We ran r²SCAN on 2H delafossite YCuO2 and found that its rigidity modulus is 36 GPa and its elastic modulus is 100 GPa. When HfRhIrZn (space group F-43m) is calculated with r²SCAN, the rigidity modulus is 89.7 GPa, the elastic modulus is 236 GPa, the Poisson's coefficient ν is 0.32, the calculated density is 14.7 g/cc, the bulk modulus is 215 GPa and the universal anisotropy index A^U is 0.34.